DFT results

At the r²SCAN+U shifted to the HSE06 gap level, GeVO(PO<sub>4</sub>) in P-1 shows a n(589 nm) at 11° from the b axis of 1.86, a 589 nm refractive index for polarization 34° off the c-axis of 1.95 and a n(589 nm) at 10° from the a axis of 1.98. According to PBEsol, W<sub>4</sub>GaGeC<sub>2</sub> in P-6m2 has an atomic volume of 13.1 Å^3/atom. At the r²SCAN level, Sc<sub>7</sub>W<sub>12</sub>MoO<sub>48</sub> in P1 shows a density of 4.51 g/cc, an energy relative to competing phases of 11 meV per atom and a cohesive energy of the solid of 6.62 eV/atom. According to HSE06, Au<sub>2</sub>HfSSe<sub>2</sub> in C2/m has a calculated band gap of 1.14 eV.